First-principles data

According to r2SCAN+U, inverse weberite ZnFeF₅·2H₂O has a vibrational free energy at 50 K of 134 meV/atom, a vibrational free energy at 100 K of 132 meV/atom, a vibrational free energy at 200 K of 123 meV/atom, a vibrational free energy at 298 K of 106 meV/atom, a vibrational free energy at 600 K of 24 meV/atom and a vibrational free energy at 1000 K of -133 meV/atom.
At the r2SCAN+rVV10 level, PrSbTe (101) (#129) (top layer Te, then Sb) shows a surface energy per unit area of 0.81 J/m².
According to HSE06 + SOC, holes in SnGe(PO₄)₂ (#12) has an absolute Seebeck coefficient S(T = 600 K) at doping level N = 1e+18 cm⁻³ of 770 μV/K, an absolute Seebeck coefficient S(T = 600 K) at doping level N = 1e+19 cm⁻³ of 571 μV/K, an absolute Seebeck coefficient S(T = 600 K) at doping level N = 1e+20 cm⁻³ of 373 μV/K and an absolute Seebeck coefficient S(T = 600 K) at doping level N = 1e+21 cm⁻³ of 180 μV/K.
According to DFT-PBEsol, VZrCrRu (#99) has a stiffness matrix element C12 of 121.5 GPa, a stiffness matrix element C13 of 140.9 GPa, a stiffness matrix element C33 of 331.4 GPa, a stiffness matrix element C44 of 37.70 GPa, a largest local spin magnetic moment μ_spin of 0.522 μB and a VRH Poisson's ratio of 0.363.
According to r2SCAN+rVV10, Si substituting for Al in Ta6AlGe (Pm-3) (1 in 4) has a near-Fermi-level density of states (DOS, window half-width ≈ 0.4 eV) of 0.959 states/eV per atom.
According to DFT-r2SCAN, Ca₂Al₂O₅ (C2A) (#69) has a vibrational free energy at 50 K of 75 meV/atom, a vibrational free energy at 100 K of 74 meV/atom, a vibrational free energy at 200 K of 68 meV/atom, a vibrational free energy at 298 K of 55 meV/atom, a vibrational free energy at 600 K of -19 meV/atom and a vibrational free energy at 1000 K of -172 meV/atom.
At the r2SCAN+U level, Mn₂InO₅ (#63) shows a density of states at the Fermi energy of 0.10 per eV per atom.
According to DFT-PBEsol, the (211) surface of Hf2Ge (I4/mcm) has an E_vac − EF of 4.23 eV.